* Sr2Pt3Zn (P63/mmc): DFT (r2SCAN) 5d-projected electron count per Pt site in the occupied bands 9.3, occupied Pt 5d band center relative to the Fermi level -3.07 eV, 3d-projected electron count per Zn site in the occupied bands 10, occupied Zn 3d band center relative to the Fermi level -7.48 eV
* Ba4MnSn3O12 (Im-3m, No. 229): r2SCAN+U Nv at room temperature 1.6e+20 cm⁻³, separation of the two highest valence bands in the VBM spin channel 0.00 eV, ΔE to VB top of opposite spin 0.08 eV